LaRhGa2Si [Imm2] by DFT-r2SCAN → K0 109 GPa
Mg2HgSe3 [Cc], temperature: 300 by Boltzmann equation in the hybrid HSE06 → direction-averaged lattice thermal conductivity κ_lat at 300 K from the HSE06 phonon BTE 1.84 W/mK, κL along the lowest-κ direction at 300 K (HSE06, BTE) 1.58 W/mK, κph anisotropy ratio (max/min, 300 K, HSE06-BTE) 1.33, average phonon broadening relative to mode frequency at 300 K from the BTE with the HSE06 hybrid functional 2.23 %
ZrSn2Se4 [Pbam] by r2SCAN+rVV10 → Zr 4d electron count per atom (filled states) 2.6, Sn 5s electron count per atom (filled states) 1.8, VBM-referenced center of mass of the occupied Sn 5s partial DOS -5.91 eV, Sn 5p electron count per atom (filled states) 1.8, Se 4p electron count per atom (filled states) 4.5, VBM-referenced center of mass of the occupied Se 4p partial DOS -2.91 eV
Pa3Ni4Si4 [Immm] by DFT-r2SCAN → nearest-neighbour bond length d(Ni–Si) 2.25 angstrom, nearest-neighbour bond length d(Pa–Ni) 2.99 angstrom, nearest-neighbour bond length d(Pa–Si) 2.99 angstrom
Rb3MnCl7 [P4/mbm] by DFT-HSE06 → calculated minimum direct band gap 1.88 eV
monolayer HfSe2 on Ag(111) by r2SCAN+rVV10 → unrelaxed work of adhesion 0.727 J/m2, out-of-plane spacing between the 2D layer and the electrode 2.671 angstrom, WF of the contact 4.525 eV, VL shift on addition of the two-dimensional layer 0.281 eV
Sn2VF6 [P-3m1] by DFT-HSE06 → highest V on-site moment magnitude within atom-centered spheres 2.31 μB
Zr2GeO2 [Amm2] by DFT-r2SCAN → theoretical density 6.64 g/cc, E_hull (compound itself excluded from the hull) 179 meV atom⁻¹, cohesive energy of the solid 6.60 eV atom⁻¹, N(EF) 0.14 per eV per atom